Calculations on orthorhombic PtNiCu$_{2}$Al$_{4}$ [Pmmm] with MS2 yield a volume of 12.9 Å³/atom.
With r2SCAN+rVV10, we obtain for monoclinic Sn$_{2}$O$_{3}$ [C2/m] a volume of 15.7 Å³/atom.
With DFT-r2SCAN, we obtain for zircon (ZrSiO$_{4}$) a mean static permittivity of 12.2, a mean polar phonon of 82 meV and a mean phonon of 59 meV. Measurements on it find a static permittivity of 12 (tetragonal).
With r2SCAN with HSE06 band edges, we obtain for the Zr$_\text{Y}$ defect in hexagonal Y$_{3}$CuGeS$_{7}$ [P6$_{3}$] (at the chemical potential limit most favorable to the defect) a formation energy with Fermi level in mid gap of 0.76 eV.
With HSE06+BSE, we obtain for K<sub>4</sub>O<sub>6</sub>SSe [#156] a binding energy of the lowest direct exciton of 2.029 eV, an energy of the lowest bright exciton of 4.158 eV and a refractive index at 589 nm with excitons of 1.728.
Calculations on hexagonal In$_{2}$TeSe [P$\bar{6}$m2] with r2SCAN+SOC (remark: The undoped crystal's own electrons and holes change the coefficient by 10 μV/K or more up to 10¹⁸ per cm³ at 600 K and up to 10¹⁹ at 900 K, and the second set's often at heavier doping and lower temperature too. Those values, of which some even have their sign reversed, hang on the gap, and on giving electrons and holes the same relaxation time. r2SCAN usually makes a gap too narrow. HSE06 gives these bands a gap of 0.59 eV) yield a undoped conductivity over relaxation time (300 K) of 0.0014 ×10¹⁸ per Ω m s, a undoped conductivity over relaxation time (600 K) of 0.093 ×10¹⁸ per Ω m s and a undoped conductivity over relaxation time (900 K) of 0.45 ×10¹⁸ per Ω m s.
Calculations on monoclinic CdPdBr$_{5}$ [C2/c] with r2SCAN+rVV10 yield a states at the Fermi level per eV per atom of its element (Cd 4d) of 0.001, a states at the Fermi level per eV per atom of its element (Pd 4d) of 0.20 and a states at the Fermi level per eV per atom of its element (Br 4p) of 0.069.
Calculations on hole self-trapping in kyanite (Al$_{2}$SiO$_{5}$) with DFT-r2SCAN yield a trapping energy of 0.80 eV, a level above valence band of 2.26 eV, a distortion energy of 1.46 eV and a hopping barrier of 0.43 eV.
With DFT-r2SCAN, we obtain for tetragonal HfCr$_{2}$Al$_{4}$ [I4/mmm] a resistivity times mean free path along worst axis of 97.5 ×10⁻¹⁶ Ω m².
With DFT-r2SCAN, we obtain for tetragonal PtAg$_{3}$Au$_{12}$ [P4/mmm] a plasma frequency of 6.95 eV, a rms Fermi velocity of 10.9 ×10⁵ m/s, a resistivity times mean free path of 11.7 ×10⁻¹⁶ Ω m², a lowest plasma frequency of 6.88 eV, a highest plasma frequency of 7.08 eV and a resistivity times mean free path along best axis of 11.1 ×10⁻¹⁶ Ω m².
With DFT-r2SCAN, we obtain for TiNiRh4Zn2 [P4/mmm] a nearest neighbours (Ni–Rh) of 2.57 Å, a nearest neighbours (Rh–Zn) of 2.57 Å and a nearest neighbours (Ti–Rh) of 2.60 Å.
With DFT-r2SCAN, we obtain for cubic V$_{6}$CrSi [Pm$\bar{3}$] a mean Bader basin volume (V) of 11.7 Å³, a mean Bader basin volume (Cr) of 15.1 Å³ and a mean Bader basin volume (Si) of 17.9 Å³.
Calculations on triclinic C$_{9}$H$_{10}$BF$_{4}$NO$_{2}$ [P$\bar{1}$] with r2SCAN+rVV10 shifted to the HSE06 gap yield a refractive index at long wavelengths of 1.72, an electronic permittivity of 2.95, a refractive index at 589 nm of 1.79, a birefringence at long wavelengths of 0.498, a birefringence at 589 nm of 0.629 and a Abbe number of 12.
Calculations on hexagonal Rb$_{2}$SnSi$_{3}$O$_{9}$ [P6$_{3}$/m] with DFT-r2SCAN yield an energy above hull of 0.0 meV/atom, a cohesive energy of 5.64 eV/atom, a density of 4.02 g/cm³ and a formation energy with spin-orbit coupling of -2.682 eV/atom.
With r2SCAN+rVV10, we obtain for C32H30CoN2O10 [P-1] a shear modulus of 5.8 GPa, a Young's modulus of 15.8 GPa, a Poisson ratio of 0.35, a density of 1.56 g/cm³, a hydrostatic bulk modulus of 13.7 GPa and a universal anisotropy index of 3.8.
Calculations on tetragonal CuAu$_{6}$Ge [I4/mmm] with DFT-r2SCAN yield a permittivity at 633 nm (ε1) of -12 and a permittivity at 633 nm (ε2) of 13.
With DFT-r2SCAN, we obtain for tetragonal Ti$_{2}$Co$_{2}$Ag [P4/mbm] a reflectance (450 nm) of 54 %, a reflectance (550 nm) of 54 %, a reflectance (633 nm) of 51 % and a reflectance (650 nm) of 52 %.
Calculations on trigonal Ni$_{2}$Zr$_{3}$S$_{6}$ [P31m] with DFT-HSE06 yield a calculated band gap of 0.73 eV.
With r2SCAN+rVV10, we obtain for tetragonal Tl$_{5}$S$_{2}$Br [I4/mcm] an electrons per atom (filled shells, Tl 6s) of 1.8, a band centre from the valence band top (filled shells, Tl 6s) of -4.95 eV, an electrons per atom (filled shells, Tl 6p) of 1.0, an electrons per atom (filled shells, S 3p) of 4.6, a band centre from the valence band top (filled shells, S 3p) of -2.22 eV and an electrons per atom (filled shells, Br 4p) of 5.3.
Calculations on cubic LiAg$_{2}$Al [Fm$\bar{3}$m] with DFT-r2SCAN yield a mean Bader basin volume (Li) of 3.3 Å³, a mean Bader basin volume (Ag) of 23.6 Å³ and a mean Bader basin volume (Al) of 11.7 Å³.
With DFT-r2SCAN, we obtain for Ca2ScPd4Sn3 [P-4m2] a nearest neighbours (Pd–Sn) of 2.60 Å, a nearest neighbours (Sc–Pd) of 2.72 Å and a nearest neighbours (Ca–Sn) of 3.37 Å.
Calculations on the (0 0 1) facet of cubic PtGeTe [P2$_{1}$3] (12.5 Å thick film) with DFT-HSE06 yield a calculated smallest direct gap of 0.379 eV.
Calculations on D024 HfPd$_{3}$ [P6$_{3}$/mmc] with HSE06+SOC yield a undoped conductivity over relaxation time (a, 300 K) of 160 ×10¹⁸ per Ω m s, a undoped conductivity over relaxation time (a, 600 K) of 160 ×10¹⁸ per Ω m s, a undoped conductivity over relaxation time (a, 900 K) of 160 ×10¹⁸ per Ω m s, a undoped conductivity over relaxation time (c, 300 K) of 230 ×10¹⁸ per Ω m s, a undoped conductivity over relaxation time (c, 600 K) of 230 ×10¹⁸ per Ω m s and a undoped conductivity over relaxation time (c, 900 K) of 230 ×10¹⁸ per Ω m s.
Calculations on Li2NiSi [F-43m] with DFT-r2SCAN yield a density of 3.67 g/cm³, an energy above competing phases of 44 meV/atom, a cohesive energy of 3.46 eV/atom and a states at Fermi level of 0.40 per eV per atom.